Calculations on In4SnSe8 in R3m with r²SCAN+rVV10 shifted to the HSE06 gap yield a refractive index in the long-wavelength limit of 2.94, an electronic dielectric constant of 8.62, a refractive index at 589 nm of 3.12, an optical anisotropy Δn in the long-wavelength limit of 0.027, a birefringence at 589 nm of 0.060 and a photon energy at which the direct absorption coefficient reaches 1 μm⁻¹ of 0.84 eV. Calculations on monoclinic Li2AlO(BO3) in P21/c, #14 with r²SCAN+SOC yield a magnitude of the valence-band spin splitting of 0.00 meV, a coefficient α of the SOC-induced valence-band spin splitting of 0.00 eV Å, a magnitude of the conduction-band spin splitting of 0.00 meV and a coefficient α of the linear-in-k spin splitting in the conduction band of 0.00 eV Å. With r²SCAN+SOC, we obtain for n-type carriers in monoclinic FeSbSe in P21/c, #14 (remark: The undoped crystal's own electrons and holes change the coefficient by 10 μV/K or more up to 10¹⁹ per cm³ at 600 K and up to 10²⁰ at 900 K, and the second set's often at heavier doping and lower temperature too. Those values hang on the gap, and on giving electrons and holes the same relaxation time. r2SCAN usually makes a gap too narrow) a Seebeck coefficient S at T = 600 K and doping concentration 1e+18 cm⁻³ of -332 uV/K, a Seebeck coefficient S at T = 600 K and doping concentration 1e+19 cm⁻³ of -593 uV/K, a Seebeck coefficient S at T = 600 K and doping concentration 1e+20 cm⁻³ of -413 uV/K and a Seebeck coefficient S at T = 600 K and doping concentration 1e+21 cm⁻³ of -219 uV/K. With r2SCAN, we obtain for La2Rh4Ge3Si in P-4m2 an interband part of Im ε(ω) at a photon energy of 0.5 eV of 58, an interband part of Im ε(ω) at a photon energy of 0.75 eV of 52, an interband part of Im ε(ω) at a photon energy of 1 eV of 43, an interband part of Im ε(ω) at a photon energy of 1.25 eV of 26, an interband part of Im ε(ω) at a photon energy of 1.5 eV of 16 and an interband part of Im ε(ω) at a photon energy of 2 eV of 13. With HSE06+SOC, we obtain for monoclinic AuSbO3 in C2/m, #12 a S (undoped, τ ∝ 1/DOS, 300 K) of -628 uV/K, a S (undoped, τ ∝ 1/DOS, 600 K) of -355 uV/K and a S (undoped, τ ∝ 1/DOS, 900 K) of -265 uV/K. With r2SCAN, we obtain for tetragonal IrPd2Zn5 in I4/mmm, #139 an Ir 5d partial density of states at the Fermi level per eV per Ir atom of 0.38, a Pd 4d partial density of states at the Fermi level per eV per Pd atom of 0.14 and a Zn 3d partial density of states at the Fermi level per eV per Zn atom of 0.008. With r²SCAN+rVV10, we obtain for tetragonal InSn3Te4 in P4/mmm, #123 a visible transmittance T_vis at a film thickness of 10 nm of 12 %, a hyperbolic bandwidth of 0.00 eV and an average interband ε₂ between 800 and 2500 nm of 43. With r²SCAN+rVV10, we obtain for Rb2CeNp2S6 in C2/m an avg. Bader vol. (Rb) of 28.9 Å³, an avg. Bader vol. (Ce) of 19.3 Å³, an avg. Bader vol. (Np) of 20.7 Å³ and an avg. Bader vol. (S) of 33.7 Å³. Calculations on orthorhombic LuCuGa2 in Cmcm, #63 with r2SCAN yield a lightness (L*) of 81, a colour parameter a* of -3, a yellowness (b*) of 5 and a CIELAB chroma C* of 6. Calculations on orthorhombic Ca3CrN4 in Pnma, #62 with r2SCAN yield an energy above the convex hull of 61 meV/atom, a cohesive energy per atom of 4.73 eV per atom and a crystallographic density Dx of 3.50 g/cm^3. Calculations on rhombohedral Ta2Cr3Mn in R-3m, #166 with r2SCAN yield a cell volume per atom of 14 Å³ per atom. With r2SCAN, we obtain for tetragonal YNi4P2 in P42/mnm, #136 a ħω_ph at 50% of cumulative ρ(77 K) of 19 meV. With HSE06+SOC, we obtain for the junction between GaAs and InAlP (In fraction 0.25), strained to In0.25Al0.75P (001) a CBO (second layer relative to the first layer) of -0.168 eV, a VBO (first layer relative to the second layer) of 0.977 eV, a calculated band gap of the first layer of 1.39 eV and a calculated band gap of the second layer of 2.20 eV. Calculations on orthorhombic BaPd2Zn3 in Cmcm, #63 with r2SCAN yield a bulk elastic modulus of 76 GPa. With r²SCAN with HSE06 band edges, we obtain for Mo_i in rhombohedral BaTiO3 (remark: further charges may be stable) a no. of unpaired electrons for defect charge -1 of 1. Calculations on hole-type charge carriers in double perovskite Ba2DyNbO6 with HSE06 yield a maximum PF/τ at 300 K of 35 ×10¹⁰ W/(m K² s), a maximum PF/τ at 600 K of 63 ×10¹⁰ W/(m K² s) and a maximum PF/τ at 900 K of 79 ×10¹⁰ W/(m K² s). Calculations on rhombohedral Mg2TlIn in R-3m, #166 with r2SCAN yield a Vzz at the In nucleus of -14.5 ×10²¹ V/m², a η of the EFG at In of 0.00, a size of the In NMR quadrupolar coupling CQ of 271 MHz and a highest nuclear quadrupole resonance frequency of indium of 45.2 MHz. Calculations on orthorhombic La4YSc in Cmmm, #65 with r2SCAN yield a Drude plasma frequency of 3.23 eV, a Fermi velocity vF (rms) of 3.53 ×10⁵ m/s, an ωp,min of 2.58 eV and a ħω_p (max) of 3.52 eV. Calculations on rhombohedral Ga7Te10 in R32, #155 with r²SCAN+rVV10 yield an rms displacement of Ga along c at 298 K of 0.114 Å, an rms displacement of Ga perpendicular to c at 298 K of 0.120 Å, an rms displacement of Te along c at 298 K of 0.128 Å and an rms displacement of Te perpendicular to c at 298 K of 0.120 Å. Calculations on Y6RuO12 in R-3 with r2SCAN yield a crystallographic density Dx of 5.38 g/cm^3, an energy relative to competing phases of 15 meV/atom and a cohesive energy per atom of 6.70 eV per atom. Calculations on SrPd12Si6 in R-3m with r2SCAN yield a minimum Pd–Si interatomic distance of 2.40 Å and a minimum Sr–Pd interatomic distance of 3.45 Å. Calculations on hexagonal La3MgAlS7 in P63, #173 with r²SCAN shifted to the HSE06 gap yield a refractive index for 589 nm light polarised normal to the c axis of 2.54 and a refractive index for 589 nm light polarised parallel to the c-axis of 2.50. Calculations on hole-type charge carriers in hexagonal InAl11O17 in P63/mmc, #194 with HSE06+SOC yield a maximum PF/τ at 300 K of 9.8 ×10¹⁰ W/(m K² s), a maximum PF/τ at 600 K of 13 ×10¹⁰ W/(m K² s) and a maximum PF/τ at 900 K of 13 ×10¹⁰ W/(m K² s). With r²SCAN+rVV10, we obtain for trigonal Ni2Pd in P-3m1, #164 a largest local moment of 0.91 μB, a magnetization of 0.61 T, a magnitude of the spin polarisation P at the Fermi energy of 77 % and an energy change from FM to the most stable non-FM ordering of 18.4 meV per magnetic atom.